DFT results

With r2SCAN+U, we obtain for CoV(PO₄)₂ in #11 an E_form of -2.28 eV/atom.
Calculations on CaIn2Te4 in Cccm with r2SCAN+rVV10 yield a valence-band separation Ev1 − Ev2 of 0.00 eV.
With DFT-LDA, we obtain for VPtSi in Pnma (remark: not the ground state; doubtful) a mean atomic volume of 13.5 Å³ per atom.
Calculations on Sc₂CoNi in #225 with r2SCAN meta-GGA yield a Curie temperature (Tc) of 546 K, a magnetic transition temperature from mean-field theory (MFT) of 638 K, an asymptotic Curie temperature of 638 K and a bandwidth of the spin-wave dispersion of 545 meV.
Calculations on Ag₂In₂Se₃S in #6 (uniaxial strain ∥ [010]: +2%, transverse dimensions constant) with PET-OMat-S (machine-learned potential) yield an energy relative to the unstrained structure of 2.255 meV/atom and a uniaxial tensile stress (negative in compression) of 1.274 GPa.
Calculations on Ca₂Rh₂ZnSn₃ in #8 with r2SCAN meta-GGA (remark: metallic, and in good metals electrons carry most of the heat) yield a ratio of bulk to shear moduli (K/G) of 2.06, a longitudinal sound velocity of 4.11 km/s, a vt of 2.23 km/s, a mean acoustic wave velocity of 2.49 km/s, a Debye temperature (ΘD) of 267 K and a minimum lattice thermal conductivity of 0.62 W/m-K.
Calculations on bismuth in #65 with r2SCAN+rVV10 yield an average Bader volume per Bi atom of 34.0 Å³.
With r2SCAN+rVV10, we obtain for Cs₂TlI₄ in #139 a NN Tl–I separation of 3.01 Å and a NN Cs–I separation of 3.76 Å.